We ran PBEsol on HSE06 bands + spin-orbit coupling on Zn2STe in P-4m2 (+1.2% biaxial strain in the (001) plane) and found that its directionally averaged electron mobility at 300 K is 514.0 cm2/V·s, its mean electron mobility in the plane of strain at 300 K is 492.1 cm2/V·s, its mobility of electrons along the normal to the strained plane at T = 300 K is 557.8 cm2/V·s, its directionally averaged hole mobility at 300 K is 161.3 cm2/V·s, its average hole mobility in the strained plane at 300 K is 195.6 cm2/V·s and its μ_h,⊥ (⊥ to strained plane, T = 300 K) is 92.70 cm2/V·s.
Measurements on unstrained BP (zincblende, F-43m) find an electron mobility of 40 cm²/(V s) (300 K, approximate) and a hole mobility of 500 cm²/(V s) (300 K, heavy holes). We ran PBEsol on HSE06 bands + spin-orbit coupling on zinc-blende boron monophosphide in F-43m (sheared by +2.25% between the [110] and [001] axes) and found that its directionally averaged electron mobility at 300 K is 928.2 cm2/V·s and its directionally averaged hole mobility at 300 K is 2667 cm2/V·s.